Calculated properties

When SnGe5Se5Te (P3m1, trigonal) (under 1.5 GPa pressure) is calculated with GGA-PBEsol (remark: without LO-TO splitting), the maximum zone-center phonon frequency (no LO-TO splitting) is 193 cm^-1.

We ran HSE06 + SOC on In0.3125Al0.6875As0.1875P0.8125/Al0.9375Ga0.0625As on GaAs(001) and found that its conduction band lineup (Al0.9375Ga0.0625As measured from In0.3125Al0.6875As0.1875P0.8125) is 0.100 eV, its valence band lineup (In0.3125Al0.6875As0.1875P0.8125 measured from Al0.9375Ga0.0625As) is -0.195 eV, its calculated bandgap of In0.3125Al0.6875As0.1875P0.8125 is 2.06 eV and its calculated bandgap of Al0.9375Ga0.0625As is 1.97 eV.